DFT results

At the r²SCAN level, cubic Sn3SeS2 (space group #198) shows a cell volume V of 674.2 Å³ and a number of atoms in the cell of 24.

According to MS2, tetragonal Tl2TeBr6 (space group #128) has a volume of the conventional unit cell (Z = 2) of 606.4 Å³.